First-principles data

At the optB86b-vdW level, SrCu in P63/mmc shows a unit cell volume of 242.6 Å³ and a number of formula units Z of 4. According to vdW-DF3-opt2, WZnAl2 in Fmmm has a unit cell volume (Z = 4) of 234.2 Å³ and a volume per atom of 14.64 Å³. At the PET-OMAD-S (machine-learned potential) level, cubic perovskite lead titanate shows a unit cell volume of 60.23 Å³ and a number of atoms in the cell of 5. According to HSE06 hybrid DFT, SnCuAu2 in R3m, #160 has a unit cell volume (hexagonal axes, Z = 3) of 229.6 Å³. According to HSE06 hybrid DFT, NbLuSr2O6 in C2/m, #12 has a unit cell volume of 276.7 Å³ and a number of formula units Z of 2. At the DFT (PBEsol) level, Sr4Te3S in Pm-3m, #221 shows a unit cell volume of 272.3 Å³ and a number of atoms in the cell of 8. At the r2SCAN meta-GGA level, NbTa2B2 in Cmmm, #65 shows a unit cell volume of 127.3 Å³ and a number of atoms in the cell of 10. At the r2SCAN meta-GGA level, W5AlTa4 in P4/mmm, #123 shows a unit cell volume (10 atoms) of 165.3 Å³. According to HSE06 hybrid DFT, Cd4MgS5 in R3m, #160 has a unit cell volume (hexagonal axes) of 748.5 Å³ and a number of formula units Z of 3. At the r2SCAN meta-GGA level, WU2C3 in R-3m, #166 shows a unit cell volume (hexagonal axes, 18 atoms) of 234.9 Å³. According to MS2, AgLiO in F-43m, #216 has a unit cell volume of 152.7 Å³, a number of formula units Z of 4 and a volume per atom of 12.72 Å³. At the DFT (PBEsol) level, Sc4SiTe3 in Pm-3m, #221 shows a unit cell volume of 186.2 Å³ and a number of atoms in the cell of 8. At the DFT (PBEsol) level, Hf2ZrTiO8 in Cmmm shows a unit cell volume of 286.7 Å³, a number of formula units Z of 2 and a volume per atom of 11.95 Å³. At the GFN1-xTB (tight binding) level, Al3InNAs3 in P3m1, #156 shows a unit cell volume (Z = 1) of 161.2 Å³. According to vdW-DF3-opt2, CdO in Fm-3m has a unit cell volume (Z = 4) of 106.3 Å³. According to PET-OMat-S (machine-learned potential), Pd4Nb4Si3Ge in Pm, #6 has a unit cell volume of 186.3 Å³, a number of formula units Z of 1 and a volume per atom of 15.53 Å³.